Computed values

PET-OMat-S (machine-learned potential) run on rhombohedral lead cadmium sulfide Pb₃CdS₄ [#166] finished: cell volume per atom = 25 Å³/atom
r2SCAN meta-GGA run on rhombohedral actinium technetium oxide AcTcO₃ [#167] finished: cell volume per atom = 13 Å³/atom